Calculated properties

[DFT (r2SCAN)] sodium aluminum tungstate (NaAlW₂O₈) [#15], at 300 K: Λ_median of heat-carrying phonons = 7.3 nm, median heat-carrier speed = 2.0 km/s, median relaxation time of heat-carrying phonons = 3.2 ps
[DFT (r2SCAN)] Sr2NiRh2 [Cmce]: G-modulus = 28.5 GPa, Young modulus = 75.1 GPa, Poisson ratio (ν) = 0.32, density = 6.68 g/cm^3, bulk modulus B = 66.5 GPa, universal anisotropy index (5G_V/G_R + K_V/K_R − 6) = 0.39